hexagonal W$_2$RhC [P6$_3$/mmc] | r2SCAN+SOC | unit cell volume (8 atoms): 103.9 Å³
orthorhombic Ta$_3$AsP$_2$ [Fdd2] | DFT (PBEsol) | unit cell volume: 766.1 Å³ | number of formula units Z: 8